First-principles data

* monoclinic Cs3UNp2Se6 (C2/m, no. 12), Np-237 Moessbauer spectrometry: r2SCAN+rVV10 Np isomer shift relative to NpAl2 25 mm/s